{"compound": "AsGe2P", "space_group": "Amm2", "method": "PET-MAD-S 1.6 (machine-learned potential)", "unit cell volume (24 atoms) [Å³]": 460.4}
{"compound": "Mo3W2", "space_group": "R-3m", "method": "rSCAN", "unit cell volume (hexagonal axes) [Å³]": 243.0, "number of formula units Z": 3}
{"compound": "BiCsLi2", "space_group": "Pmmn", "method": "rMS-RPBEl", "unit cell volume (8 atoms) [Å³]": 285.7}
{"compound": "HfPb2", "space_group": "P4/nmm", "method": "HSE", "unit cell volume (Z = 2) [Å³]": 156.0}
{"compound": "AlCLi", "space_group": "P6_3/mmc", "method": "GGA-PBE", "unit cell volume [Å³]": 72.52, "number of atoms in the cell": 6}
{"compound": "BLaPt3", "space_group": "P4mm", "method": "AM05", "unit cell volume [Å³]": 81.29, "number of atoms in the cell": 5}
{"compound": "CGaRh3", "space_group": "Pm-3m", "method": "AM05", "unit cell volume [Å³]": 63.33, "number of formula units Z": 1}
{"compound": "BaMgF4 (barium magnesium fluoride)", "space_group": "P-62m", "method": "r²SCAN", "unit cell volume [Å³]": 264.1, "number of formula units Z": 3}
{"compound": "CuAu-ordered AlAs2Ga", "method": "LDA", "unit cell volume (4 atoms) [Å³]": 89.09, "volume per atom [Å³]": 22.27}
{"compound": "FeMg4STe4", "space_group": "I-4", "method": "GGA-PBEsol", "unit cell volume (Z = 2) [Å³]": 593.1}
{"compound": "Y6MoO12", "space_group": "R-3", "method": "r2SCAN+rVV10", "unit cell volume (hexagonal axes, 57 atoms) [Å³]": 762.1}
{"compound": "CoIn24S36Si11", "space_group": "P1", "method": "r2SCAN+rVV10", "unit cell volume (72 atoms) [Å³]": 1793, "volume per atom [Å³]": 24.90}
{"compound": "B4Ga2Mo2Ta", "space_group": "Immm", "method": "r²SCAN", "unit cell volume [Å³]": 193.7, "number of formula units Z": 2, "volume per atom [Å³]": 10.76}
{"compound": "Ca2O4Zr", "space_group": "Pbam", "method": "r²SCAN", "unit cell volume [Å³]": 185.2, "number of formula units Z": 2}
{"compound": "KAuO2", "space_group": "Cmcm", "method": "r²SCAN", "unit cell volume [Å³]": 304.8, "number of atoms in the cell": 16}
{"compound": "GaS", "space_group": "C2/m", "method": "rev-vdW-DF2", "unit cell volume (8 atoms) [Å³]": 174.7, "volume per atom [Å³]": 21.84}
{"compound": "Au11Cu5Pd4", "space_group": "C2/m", "method": "r²SCAN", "unit cell volume (40 atoms) [Å³]": 624.8}
{"compound": "NbSeZr", "space_group": "P4/nmm", "method": "r2SCAN+rVV10", "unit cell volume (Z = 2) [Å³]": 120.8, "volume per atom [Å³]": 20.13}
{"compound": "W3Mo2Ru", "space_group": "P4/mmm", "method": "r²SCAN", "unit cell volume (6 atoms) [Å³]": 92.91}
{"compound": "SbSc2Se", "space_group": "R-3m", "method": "PET-OMat-S (machine-learned potential)", "unit cell volume (hexagonal axes, Z = 3) [Å³]": 275.6}
{"compound": "As2FePdSe2", "space_group": "P2_1", "method": "GGA-PBEsol", "unit cell volume (Z = 2) [Å³]": 200.6}
{"compound": "Sn3S2Se", "space_group": "P-3m1", "method": "PET-MAD-S 1.6 (machine-learned potential)", "unit cell volume [Å³]": 153.6, "number of atoms in the cell": 6}
{"compound": "F6KMoRb2", "space_group": "Fm-3m", "method": "GGA-PBE", "unit cell volume (40 atoms) [Å³]": 783.2}
{"compound": "SiW", "space_group": "P2_13", "method": "r²SCAN", "unit cell volume (Z = 4) [Å³]": 114.8, "volume per atom [Å³]": 14.35}